tetragonal Cr5B4 (P-4m2, no. 115) by r2SCAN meta-GGA → conventional cell volume 626.4 Å³, number of formula units Z 8
orthorhombic FeNbV2O8 (Imm2, no. 44) by r²SCAN+U → conventional cell volume 253.7 Å³, number of atoms in the cell 24
orthorhombic Cu2CdSnSe2S2 (Fmm2, no. 42) by DFT-LDA → conventional cell volume (32 atoms) 690.3 Å³, volume per atom 21.57 Å³
tetragonal Ag2AuZn5 (I4/mmm, no. 139) by r2SCAN meta-GGA → conventional cell volume 243.0 Å³, number of atoms in the cell 16, volume per atom 15.19 Å³